YNi2GeP (I4mm) was studied in r2SCAN, where its E_above_hull equals 4 meV/atom, its crystal binding energy relative to isolated atoms equals 5.06 eV/atom, its density of states at the Fermi energy equals 0.42 per eV per atom, its bare Sommerfeld coefficient equals 4.95 mJ/(mol K²) and its density equals 6.92 g/cm³.

Within r2SCAN, Fr2GdF6 (francium gadolinium fluoride) (P-62m) is found to have an E_above_hull of 62 meV/atom, a density of states at the Fermi energy of 1.04 per eV per atom, a bare Sommerfeld coefficient of 22.05 mJ/(mol K²) and a density of 6.73 g/cm³.

Within r2SCAN, Sr2ScPt4Sn3 (P-4m2) is found to have an E_above_hull of 46 meV/atom, a crystal binding energy relative to isolated atoms of 4.95 eV/atom, a density of states at the Fermi energy of 0.50 per eV per atom, a bare Sommerfeld coefficient of 11.9 mJ/(mol K²), a density of 9.76 g/cm³ and a formation energy with SOC of -0.911 eV/atom.

Ir3PdSi4 (Pm) was studied in r2SCAN, where its E_above_hull equals 0.0 meV/atom, its crystal binding energy relative to isolated atoms equals 6.24 eV/atom, its density of states at the Fermi energy equals 0.19 per eV per atom, its bare Sommerfeld coefficient equals 3.68 mJ/(mol K²), its density equals 11.49 g/cm³ and its formation energy with SOC equals -0.698 eV/atom.

Within r²SCAN+rVV10, Ag2SbTe2 (Pm) is found to have an E_above_hull of 132 meV/atom, a crystal binding energy relative to isolated atoms of 2.79 eV/atom, a density of states at the Fermi energy of 0.25 per eV per atom, a bare Sommerfeld coefficient of 2.90 mJ/(mol K²), a density of 6.91 g/cm³ and a formation energy with SOC of 0.045 eV/atom.

Ti8Ta2Rh (C2/m) was studied in r2SCAN, where its E_above_hull equals 42 meV/atom, its crystal binding energy relative to isolated atoms equals 5.49 eV/atom, its density of states at the Fermi energy equals 1.00 per eV per atom, its bare Sommerfeld coefficient equals 26.0 mJ/(mol K²), its density equals 7.58 g/cm³ and its formation energy with SOC equals -0.143 eV/atom.

Within r2SCAN, CaMn6GaGe5 (P-6m2) is found to have an E_above_hull of 69 meV/atom, a crystal binding energy relative to isolated atoms of 3.60 eV/atom, a density of states at the Fermi energy of 0.42 per eV per atom, a bare Sommerfeld coefficient of 12.7 mJ/(mol K²) and a density of 6.52 g/cm³.

Within r2SCAN, Sr3Pd8Zn intermetallic (R3m) is found to have an E_above_hull of 90 meV/atom, a crystal binding energy relative to isolated atoms of 3.83 eV/atom, a density of states at the Fermi energy of 0.66 per eV per atom, a bare Sommerfeld coefficient of 18.6 mJ/(mol K²) and a density of 8.42 g/cm³.

LiZr2Te4 (lithium zirconium telluride) (C2/m) was studied in r²SCAN+rVV10, where its E_above_hull equals 0.0 meV/atom, its crystal binding energy relative to isolated atoms equals 4.49 eV/atom, its density of states at the Fermi energy equals 0.38 per eV per atom, its bare Sommerfeld coefficient equals 6.30 mJ/(mol K²), its density equals 6.01 g/cm³ and its formation energy with SOC equals -1.107 eV/atom.

Within r2SCAN, Fr3RbHg2F9 (francium rubidium mercury fluoride) (P-3m1) is found to have an E_above_hull of 9 meV/atom, a density of states at the Fermi energy of 0.20 per eV per atom, a bare Sommerfeld coefficient of 7.0 mJ/(mol K²), a density of 6.93 g/cm³ and a formation energy with SOC of -2.263 eV/atom.

Fe2Pt5Ga intermetallic (Pbam) was studied in r2SCAN, where its E_above_hull equals 1 meV/atom, its crystal binding energy relative to isolated atoms equals 5.49 eV/atom, its density of states at the Fermi energy equals 0.45 per eV per atom, its bare Sommerfeld coefficient equals 8.48 mJ/(mol K²), its density equals 16.55 g/cm³ and its formation energy with SOC equals -0.392 eV/atom.

Nb2BeGe (P21/m) was studied in r2SCAN, where its E_above_hull equals 0.0 meV/atom, its crystal binding energy relative to isolated atoms equals 5.64 eV/atom, its density of states at the Fermi energy equals 0.22 per eV per atom, its bare Sommerfeld coefficient equals 2.08 mJ/(mol K²) and its density equals 7.55 g/cm³.

LaMgAg4Zn2 intermetallic (R-3m) was studied in r2SCAN, where its E_above_hull equals 99 meV/atom, its crystal binding energy relative to isolated atoms equals 2.66 eV/atom, its density of states at the Fermi energy equals 0.56 per eV per atom, its bare Sommerfeld coefficient equals 10.56 mJ/(mol K²) and its density equals 7.59 g/cm³.

Within r2SCAN, SrNiSn2 (Pnma) is found to have an E_above_hull of 33 meV/atom, a crystal binding energy relative to isolated atoms of 3.73 eV/atom, a density of states at the Fermi energy of 0.41 per eV per atom, a bare Sommerfeld coefficient of 3.84 mJ/(mol K²), a density of 6.40 g/cm³ and a formation energy with SOC of -0.486 eV/atom.

Within r2SCAN, GdPt2Sn intermetallic (P63/mmc) is found to have an E_above_hull of 0.0 meV/atom, a crystal binding energy relative to isolated atoms of 5.69 eV/atom, a density of states at the Fermi energy of 0.45 per eV per atom, a bare Sommerfeld coefficient of 4.24 mJ/(mol K²), a density of 13.5 g/cm³ and a formation energy with SOC of -1.002 eV/atom.

CaAg2In intermetallic (Fm-3m) was studied in r2SCAN, where its E_above_hull equals 31 meV/atom, its crystal binding energy relative to isolated atoms equals 2.87 eV/atom, its density of states at the Fermi energy equals 0.41 per eV per atom, its bare Sommerfeld coefficient equals 3.84 mJ/(mol K²) and its density equals 7.17 g/cm³.

Ni2CuZn intermetallic (I4/mmm) was studied in r2SCAN, where its E_above_hull equals 27 meV/atom, its crystal binding energy relative to isolated atoms equals 3.77 eV/atom, its density of states at the Fermi energy equals 0.54 per eV per atom, its bare Sommerfeld coefficient equals 5.12 mJ/(mol K²) and its density equals 9.12 g/cm³.

ScPdZn2 intermetallic (Fm-3m) was studied in r2SCAN, where its E_above_hull equals 32 meV/atom, its crystal binding energy relative to isolated atoms equals 3.33 eV/atom, its density of states at the Fermi energy equals 0.37 per eV per atom, its bare Sommerfeld coefficient equals 3.52 mJ/(mol K²) and its density equals 7.58 g/cm³.

CrRh2 intermetallic (P63/mmc) was studied in r2SCAN, where its E_above_hull equals 66 meV/atom, its crystal binding energy relative to isolated atoms equals 4.88 eV/atom, its density of states at the Fermi energy equals 0.73 per eV per atom, its bare Sommerfeld coefficient equals 5.16 mJ/(mol K²) and its density equals 10.57 g/cm³.

Within r2SCAN, YCu4Ga8 intermetallic (I4/mmm) is found to have an E_above_hull of 57 meV/atom, a crystal binding energy relative to isolated atoms of 3.48 eV/atom, a density of states at the Fermi energy of 0.29 per eV per atom, a bare Sommerfeld coefficient of 8.7 mJ/(mol K²) and a density of 7.55 g/cm³.

Within r2SCAN, ZrCoCu intermetallic (Cmcm) is found to have an E_above_hull of 90 meV/atom, a crystal binding energy relative to isolated atoms of 4.93 eV/atom, a density of states at the Fermi energy of 0.73 per eV per atom, a bare Sommerfeld coefficient of 5.16 mJ/(mol K²) and a density of 8.18 g/cm³.

Rb2U2TiSe6 (rubidium uranium titanium selenide) (C2/m) was studied in r²SCAN+rVV10, where its E_above_hull equals 25 meV/atom, its crystal binding energy relative to isolated atoms equals 4.70 eV/atom, its density of states at the Fermi energy equals 0.24 per eV per atom, its bare Sommerfeld coefficient equals 6.3 mJ/(mol K²), its density equals 5.61 g/cm³ and its formation energy with SOC equals -1.529 eV/atom.

Pd8Au2B (palladium gold boride) (Imm2) was studied in r2SCAN, where its E_above_hull equals 48 meV/atom, its crystal binding energy relative to isolated atoms equals 4.29 eV/atom, its density of states at the Fermi energy equals 0.67 per eV per atom, its bare Sommerfeld coefficient equals 17.5 mJ/(mol K²), its density equals 12.72 g/cm³ and its formation energy with SOC equals -0.130 eV/atom.

In experiments on CoS (P63/mmc), the cohesive energy is 805 kJ/mol, or 4.17 eV per atom (heats of formation) and the density is 5.45 g/cm³ (sulfur-rich CoS1+x, x = 0.04-0.13). Within r2SCAN, hexagonal cobalt(II) sulfide (CoS) is found to have an E_above_hull of 139 meV/atom, a crystal binding energy relative to isolated atoms of 4.21 eV/atom, a density of states at the Fermi energy of 0.52 per eV per atom, a bare Sommerfeld coefficient of 2.46 mJ/(mol K²) and a density of 5.78 g/cm³.